Simulation summary

Crystal  Space group  Method  Result
Rb4(O2)3  Fdd2  hybrid DFT (HSE06)  size of the largest magnetic moment inside any oxygen atomic sphere 0.27 Bohr magnetons
KNpVCl6  P-31c  hybrid DFT (HSE06)  size of the largest magnetic moment inside any neptunium atomic sphere 3.70 Bohr magnetons; size of the largest magnetic moment inside any vanadium atomic sphere 2.50 Bohr magnetons
CsNiInCl6  P312  hybrid DFT (HSE06)  size of the largest magnetic moment inside any nickel atomic sphere 1.70 Bohr magnetons
Cu9(PO4)8  P-1  hybrid DFT (HSE06)  size of the largest magnetic moment inside any copper atomic sphere 0.77 Bohr magnetons